First-principles data

| Crystal | Space group | Case | Theory | Remark | Result |
|---|---|---|---|---|---|
| trigonal Ta3NaK2O9 | P-3m1 | ε_biax = -1.6% in the (0001) plane | HSE06 | - | unit cell dimension a 5.529 Å; lattice parameter c 6.973 Å; crystallographic density Dx 7.088 g/cm³; mean nearest-neighbor separation 2.132 Å; smallest first-neighbour distance of tantalum 1.971 Å; distance from tantalum to the furthest atom in its first coordination sphere 1.976 Å |
| Ag2NiMnO4 | P2/m | - | r²SCAN+U | - | E_f -1.16 eV/atom |
| LaScNi2Ga2 | P-3m1 | on the lattice of LaScNi2Sn2 | r2SCAN | doubtful: a control may not isolate what it is meant to, or may not be quite as described | ρλ product along [001] 19.91 10⁻¹⁶ Ω m² |
| Ca2FeN2 | C2/m | - | r2SCAN | not the ground state | calculated band gap 0.00 eV |